First-principles data

At the DFT (LDA) level, ZnV (space group P21/m, no. 11) (lattice fixed to that of VCu) shows a computed band-gap energy of 0.00 eV.
At the DFT-HSE06 level, Ag2Ba5N2 (space group C2/m, no. 12) shows a computed band-gap energy of 0.00 eV.